monoclinic La3ZnSn3 (C2/m, #12) was studied in r2SCAN, where its C11 equals 107 GPa, its C12 equals 37.4 GPa, its C13 equals 21.9 GPa, its C22 equals 90.6 GPa, its C23 equals 51.7 GPa and its C33 equals 109 GPa.